Within HSE06 + spin-orbit coupling, Bi$_2$SeS$_2$ (Immm, no. 71) is found to have an intrinsic electrical conductivity in the c direction divided by the relaxation time at 300 K of 0.00026 ×10¹⁸ per Ω m s, an intrinsic electrical conductivity in the c direction divided by the relaxation time at 600 K of 0.047 ×10¹⁸ per Ω m s and an intrinsic electrical conductivity in the c direction divided by the relaxation time at 900 K of 0.39 ×10¹⁸ per Ω m s.